compound & space group & method & result \\
\hline
BaAgAu₁₀ & Pmmm, orthorhombic & r2SCAN & CIE 1976 lightness 79; CIELAB red-green coordinate a* -1; CIELAB b* 7; colour coordinate C* (CIELAB) 7 \\
ScSi₂ & I4₁/amd, tetragonal & r2SCAN & R at λ = 450 nm 49 %; R at λ = 550 nm 52 %; R at λ = 633 nm 53 %; R at λ = 650 nm 53 % \\